Simulation summary

crystal  symmetry  system  functional  remark  result  expt.
Ti$_2$Pd$_2$Au$_3$ intermetallic  C2/m  -  r2SCAN  -  ΔE$_{hull}$ 17 meV/atom; crystal binding energy relative to isolated atoms 4.50 eV atom⁻¹; density of states at the Fermi level 0.55 per eV per atom; unrenormalized Sommerfeld coefficient γ$_0$ 9.03 mJ/(mol K²); mass per unit volume 13.34 g cm⁻³; heat of formation with spin-orbit effects included -0.552 eV atom⁻¹  -
copper indium gallium sulfide (Cu$_2$InGaS$_4$)  I-4  -  r2SCAN  -  vibrational contribution to the entropy at 50 K 30.4 J/(mol K); vibrational contribution to the entropy at 100 K 86.4 J/(mol K); vibrational contribution to the entropy at 200 K 181.6 J/(mol K); vibrational contribution to the entropy at 298 K 250.4 J/(mol K); vibrational contribution to the entropy at 600 K 382.4 J/(mol K); vibrational contribution to the entropy at 1000 K 483.2 J/(mol K)  -
dilithium metasilicate (Li$_2$SiO$_3$)  Cmc2$_1$  -  r2SCAN, harmonic, at constant volume  -  C$_v$ (r2SCAN, harmonic, T = 298 K) 97.2 J/(mol K)  heat capacity 99.1 J/(mol K) (298 K)
Hf6C5  C2/m  -  r2SCAN  -  ΔE$_{hull}$ 0.0 meV/atom; crystal binding energy relative to isolated atoms 7.97 eV atom⁻¹; density of states at the Fermi level 0.21 per eV per atom; unrenormalized Sommerfeld coefficient γ$_0$ 5.4 mJ/(mol K²); mass per unit volume 12.51 g cm⁻³; heat of formation with spin-orbit effects included -1.041 eV atom⁻¹  -
YAgTeSe  P21  -  r2SCAN+rVV10  -  vibrational contribution to the entropy at 50 K 32.4 J/(mol K); vibrational contribution to the entropy at 100 K 78.0 J/(mol K); vibrational contribution to the entropy at 200 K 138.8 J/(mol K); vibrational contribution to the entropy at 298 K 176.8 J/(mol K); vibrational contribution to the entropy at 600 K 245.6 J/(mol K); vibrational contribution to the entropy at 1000 K 296.4 J/(mol K)  -
a-SnGeTeSe (atomic ratio Sn:Ge:Te:Se = 15:35:35:15)  -  -  r2SCAN+rVV10  a learned potential made the glass  vibrational entropy at 300 K 5.48 k_B per atom; zero point energy E$_{ZP}$ 20.9 meV/atom  -
Sc6Sn2O  Fm-3m  -  PET-OMAD-S (machine-learned potential)  -  softest optical mode frequency at q = 0 (negative if unstable) 110.0 cm⁻¹; orientation-averaged linear thermal expansion coefficient α$_L$(300 K) 12.01 10⁻⁶/K; Grüneisen parameter at 300 K 1.489; Cp (300 K) 209.70 J/(mol K); entropy at 298.15 K 266.76 J/(mol K)  -
HfPd$_2$In intermetallic  P4/mmm  (110) surface plane, 4.7 Å thick film  PBEsol+DMFT  -  linear specific heat coefficient γ 4.836 mJ/(mol K²)  -
a-Si:H (91 at.% Si and 9 at.% H, mass density 2.272 g cm⁻³)  -  -  r2SCAN+rVV10  a learned potential made the glass  vibrational entropy at 300 K 2.35 k_B per atom; zero point energy E$_{ZP}$ 71.3 meV/atom  -
TiCoNi$_2$Al$_2$ intermetallic  Cmmm  (010) surface plane, 6.2 Å thick film  PBEsol+DMFT  -  linear specific heat coefficient γ 10.446 mJ/(mol K²)  -
ruthenium silicide (Ru$_2$Si)  Fm-3m  under 8 GPa pressure  PBEsol+DMFT  -  linear specific heat coefficient γ 8.928 mJ/(mol K²)  -
ZnCd$_2$SeTe$_2$  P3m1  -  PET-OMAD-S (machine-learned potential)  -  softest optical mode frequency at q = 0 (negative if unstable) 28.71 cm⁻¹; orientation-averaged linear thermal expansion coefficient α$_L$(300 K) 7.466 10⁻⁶/K; Grüneisen parameter at 300 K 0.746; Cp (300 K) 145.98 J/(mol K); entropy at 298.15 K 268.02 J/(mol K)  -